DFT results

orthorhombic PtPd2Co2 (Immm) | r2SCAN+SOC | orbital moment μL of Co for b-axis magnetisation: 0.095 μB | m_orb(Co) for M ∥ c: 0.083 μB
tetragonal In2RhCo2Sc5 (P4/mbm) | r2SCAN+SOC | orbital contribution to the Co magnetic moment with spins oriented along the a axis: 0.032 μB
hexagonal Co3Si (P63/mmc) | r2SCAN+SOC | m_orb(Co) for M ∥ c: 0.035 μB | orbital contribution to the Co magnetic moment with spins oriented along the a axis: 0.064 μB
monoclinic VTl3Cl7 (Cm) | r2SCAN+SOC | V orbital moment for magnetization along [1 0 0.83]: -0.036 μB | orbital moment μL of V for b-axis magnetisation: -0.033 μB
monoclinic Co2Fe5 (C2/m) | r2SCAN+SOC | orbital moment μL of Co for b-axis magnetisation: 0.066 μB
cubic InMnTa6 (Pm-3) | r2SCAN+SOC | orbital contribution to the Ta magnetic moment with spins oriented along the a axis: -0.037 μB | orbital contribution to the Mn magnetic moment with spins oriented along the a axis: -0.033 μB | orbital contribution to the In magnetic moment with spins oriented along the a axis: 0.003 μB
cubic AuV3C (Pm-3m) | r2SCAN+SOC | m_orb(V) for M ∥ c: -0.010 μB | m_orb(Au) for M ∥ c: 0.006 μB | orbital contribution to the V magnetic moment with spins oriented along the a axis: -0.010 μB | orbital contribution to the Au magnetic moment with spins oriented along the a axis: 0.007 μB
tetragonal CuNiCo2N (P4/mmm) | r2SCAN+SOC | m_orb(Ni) for M ∥ c: 0.025 μB | m_orb(Cu) for M ∥ c: 0.003 μB | m_orb(N) for M ∥ c: 0.004 μB | orbital contribution to the Co magnetic moment with spins oriented along the a axis: 0.071 μB
hexagonal MnZr3Hf3Sb2 (P-62m) | r2SCAN+SOC | m_orb(Hf) for M ∥ c: 0.000 μB
orthorhombic Zn3CoCa (Cmcm) | r2SCAN+SOC | orbital contribution to the Co magnetic moment with spins oriented along the a axis: 0.071 μB
monoclinic RuTl2Br2Cl4 (C2/m) | r2SCAN+SOC | Br orbital moment for magnetization along [−0.15 0 1]: 0.000 μB
tetragonal Zn2Pd9Ni (P4/mmm) | r2SCAN+SOC | m_orb(Ni) for M ∥ c: 0.072 μB | orbital contribution to the Ni magnetic moment with spins oriented along the a axis: 0.096 μB
tetragonal Co5TiSc2Si2 (P4/mbm) | r2SCAN+SOC | m_orb(Ti) for M ∥ c: -0.009 μB | orbital contribution to the Ti magnetic moment with spins oriented along the a axis: -0.008 μB
orthorhombic ZnPd14Ni (Amm2) | r2SCAN+SOC | m_orb(Ni) for M ∥ c: 0.068 μB | orbital moment μL of Ni for b-axis magnetisation: 0.073 μB
trigonal Pd2Rh2Ni (P-3m1) | r2SCAN+SOC | m_orb(Ni) for M ∥ c: 0.067 μB | m_orb(Pd) for M ∥ c: 0.028 μB | orbital contribution to the Ni magnetic moment with spins oriented along the a axis: 0.060 μB
VSe2 (C2/m) | r2SCAN+SOC | orbital moment μL of V for b-axis magnetisation: -0.025 μB
L12 Ni3Mn (Pm-3m) | r2SCAN+SOC | orbital contribution to the Mn magnetic moment with spins oriented along the a axis: 0.006 μB | orbital contribution to the Ni magnetic moment with spins oriented along the a axis: 0.034 μB
tetragonal PtFe2Nb (P4/mmm) | r2SCAN+SOC | orbital contribution to the Nb magnetic moment with spins oriented along the a axis: -0.017 μB
monoclinic Ni8CoFe2 (C2/m) | r2SCAN+SOC | orbital moment μL of Co for b-axis magnetisation: 0.061 μB
orthorhombic PtNi8Ge2 (Immm) | r2SCAN+SOC | m_orb(Pt) for M ∥ c: 0.020 μB
TlCrAsO6 (C2) | r2SCAN+SOC | orbital moment μL of Cr for b-axis magnetisation: -0.034 μB
cubic Mn4CoCuS8 (F-43m) | r2SCAN+SOC | orbital contribution to the Cu magnetic moment with spins oriented along the a axis: 0.019 μB | orbital contribution to the Co magnetic moment with spins oriented along the a axis: 0.089 μB
cubic CoV (Pm-3m) | r2SCAN+SOC | orbital contribution to the V magnetic moment with spins oriented along the a axis: 0.005 μB | orbital contribution to the Co magnetic moment with spins oriented along the a axis: 0.041 μB
NiMn2N2 (I4/mmm) | r2SCAN+SOC | m_orb(Ni) for M ∥ c: 0.009 μB | orbital magnetic moment of nickel with spins along [110]: 0.007 μB